DFT results

Er₅Si₃/silicon(111) contact by r²SCAN with HSE06 band edges (remark: 4f levels left out) → electron injection barrier 0.303 eV, hole injection barrier 0.816 eV
Al₄PdPt₃Y₂ in P-4m2 by r2SCAN meta-GGA → real part ε_1 of the complex permittivity for 633 nm light -8.9, dielectric loss factor ε″ at 633 nm wavelength 14